When GdTlSe2 (R-3m, no. 166) is calculated with DFT-r2SCAN, the G-modulus is 24 GPa and the E is 61 GPa.
We ran DFT-r2SCAN on Ta$_2$W$_5$ (R$\bar{3}$m) and found that its lowest zone-center optical phonon frequency (negative if imaginary) is 136.7 cm-1.
When BaNi$_3$Sr (P3m1) is calculated with r2SCAN+rVV10, the ratio of absorption cross-section to particle volume for a small sphere suspended in water at wavelengths of 400 to 700 nm is 26 μm²/μm³ and the ratio of absorption cross-section to particle volume for a small sphere suspended in water at wavelengths of 700 to 1350 nm is 8.1 μm²/μm³.
We ran DFT-r2SCAN on a-(SiO$_2$)$_{0.958}$(Y$_2$O$_3$)$_{0.042}$ (remark: a learned potential made the glass) and found that its E$_{form}$ is -2.963 eV atom⁻¹.
When Cs2Pd3Se4 (Fmmm) is calculated with r2SCAN+rVV10, the E$_{hull}$ is 0.0 meV atom⁻¹, the cohesive energy per atom is 3.71 eV atom⁻¹ and the crystallographic density D$_x$ is 5.89 g cm⁻³.
We ran DFT-r2SCAN on WCr4Ir (F-43m) and found that its absorptive part ε$_2$ of the interband dielectric function averaged from 800 to 2500 nm is 68.
We ran r2SCAN shifted to the HSE06 gap on Al$_2$O$_6$Te (Pnnm) and found that its direct absorption onset at α = 1 μm⁻¹ is 5.52 eV, its calculated E$_{onset}$ − E$_g$ is 0.50 eV, its direct absorption onset at α = 10 μm⁻¹ is 6.14 eV, its absorption coefficient at 589 nm from direct transitions is 0.00 per μm and its ideal PCE at 0.5 μm absorber thickness (direct transitions only) is 0.0 %.
When a dilute solid solution of phosphorus in Rh$_4$Si$_5$ (P2$_1$/m) is calculated with DFT-r2SCAN (remark: it replaces Si), the ΔH$_{sol}$ at saturation is 0.47 eV and the ΔV on adding the solute is -0.8 Å³ per solute atom.
When ordered Si$_{0.5}$Ge$_{0.1}$Sn$_{0.4}$ (I$\bar{4}$m2) (at 2 GPa) is calculated with DFT-PBEsol, the lowest zone-center optical phonon frequency (negative if imaginary) is 52.30 cm-1.
When Ge$_2$PdPtSi$_2$ (R$\bar{3}$m) is calculated with DFT (LDA), the electronic density of states near the Fermi level (within about 0.2 eV) is 0.367 states/eV per atom.
We ran r2SCAN+rVV10 on Se$_8$Sn$_4$Sr (R$\bar{3}$m) (at 300 K) and found that its median mean free path of heat-carrying phonons is 14 nm, its median group speed of heat-conducting phonon modes is 1.5 km s⁻¹ and its median τ$_{ph}$ (heat carriers) is 8.0 ps.
We ran DFT-r2SCAN on Cu$_2$SiSr (Cmcm) and found that its avg. Bader charge (Sr) is 1.36 e, its avg. Bader charge (Cu) is -0.46 e and its avg. Bader charge (Si) is -0.43 e.
When CaGa$_4$O$_7$ (C2/c) (+1.5% shear strain between [100] and [010]) is calculated with DFT-r2SCAN, the mean NN distance is 1.872 Å, the min. O–1NN distance is 1.808 Å and the distance from O to its farthest first-shell neighbor is 1.889 Å.
We ran DFT-r2SCAN on Ba$_2$MoN$_3$ (Cmce) and found that its imaginary dielectric function ε$_2$ (interband only) at 3 eV is 4.7 and its imaginary dielectric function ε$_2$ (interband only) at 5 eV is 5.3.
We ran DFT-r2SCAN on La$_2$MgS$_3$ (P$\bar{3}$m1) and found that its shortest Mg–S bond length is 2.69 Å and its shortest La–S bond length is 2.86 Å.
We ran DFT-r2SCAN on RhSb$_3$ (Im$\bar{3}$) and found that its Rh 4d partial density of states at the Fermi level per eV per Rh atom is 0.004, its Sb 5s partial density of states at the Fermi level per eV per Sb atom is 0.001 and its Sb 5p partial density of states at the Fermi level per eV per Sb atom is 0.001.
We ran DFT-r2SCAN on Pt$_5$Rh$_4$Ru (P4/mmm) and found that its unscreened free-carrier plasma energy ħω_p is 7.35 eV, its minimum Drude plasma frequency over polarization directions is 6.80 eV, its negative of the ratio of the real to the imaginary part of the permittivity at 633 nm is 1.1, its percentage of solar radiation absorbed by an opaque slab is 18 %, its visible transmittance T$_{vis}$ at a film thickness of 10 nm is 13 % and its width of the hyperbolic frequency range is 0.00 eV.
When BGa$_2$In$_2$N$_5$ (Imm2) is calculated with MACE-MPA-0 (machine-learned potential), the formation energy per atom is -0.14 eV atom⁻¹.
We ran revTPSS on Co$_5$Hf (Cmmm) and found that its electronic density of states near the Fermi level (within about 0.2 eV) is 0.811 states/eV per atom, its spin polarisation of the electronic states near the Fermi level is -49.00 % and its highest spin magnetic moment among all atomic sites is 1.493 μ_B.
When MgRh4Zn2Ge (P4/mmm) is calculated with DFT-r2SCAN, the C11 is 317 GPa, the C12 is 112 GPa, the C13 is 130 GPa, the C33 is 271 GPa, the C44 is 99.7 GPa and the C66 is 78.7 GPa.
We ran DFT-r2SCAN on thallium replacing germanium in GePdS (Pca2$_1$) (1 in 8) and found that its a-axis lattice constant is 5.969 Å, its lattice parameter b is 5.986 Å, its c-axis lattice parameter is 5.942 Å, its average nearest-neighbor distance at the 4-coordinate dopant site is 2.628 Å and its ΔV/V (per-atom volumes) is 2.486 %.
We ran r2SCAN+rVV10 on double perovskite Ba$_2$MgMoO$_6$ and found that its crystallographic density D$_x$ is 6.21 g cm⁻³, its energy above the convex hull of competing phases is -49 meV atom⁻¹ and its cohesive energy per atom is 5.90 eV atom⁻¹.
When GaInO$_3$ (P6$_3$/mmc) (temperature: 300, grain: 20) is calculated with Boltzmann equation in PET-MAD, on a structure that the potential relaxed and DFT didn't, the orientationally averaged lattice thermal conductivity κ$_{lat}$ with grain-boundary scattering (d = 20 nm, T = 300 K, ML potential, BTE) is 6.87 W/m·K.
We ran r2SCAN with spin–orbit coupling on BeInPO4 (Pna21) and found that its spin-orbit-induced spin splitting in the valence band is 0.00 meV and its conduction-band spin splitting Δ$_c$ is 0.00 meV.